Calculated properties

We ran PBEsol+DMFT at 600 K with no U on the anions and a fixed double counting on Nb6Mn6BeSi3BP (space group P3) (double counting: fixed, bands: pbesol, kelvin: 600) and found that its percentage of magnetic-ion-derived states at the poorer edge of the DMFT gap Eg, reported as 0 if Eg is zero or set by a wide band is 0.00 %.
When Sc4TiN4 (space group I4/m) is calculated with r²SCAN+DMFT at 600 K with a fixed double counting, the percentage of magnetic-ion-derived states at the poorer edge of the DMFT gap Eg, reported as 0 if Eg is zero or set by a wide band is 0.00 %.
We ran r²SCAN+DMFT at 600 K with U = 7.6 eV and a fixed double counting on Fe5SiB2 (space group I4/mcm) (u: 7.6, double counting: fixed, bands: r2scan, kelvin: 600) and found that its percentage of magnetic-ion-derived states at the poorer edge of the DMFT gap Eg, reported as 0 if Eg is zero or set by a wide band is 0.00 %.
When Cr5Co11Ga8 (space group P-42m) (double counting: fixed, kelvin: 600) is calculated with PBEsol+DMFT at 600 K with a fixed double counting, the percentage of magnetic-ion-derived states at the poorer edge of the DMFT gap Eg, reported as 0 if Eg is zero or set by a wide band is 0.00 %.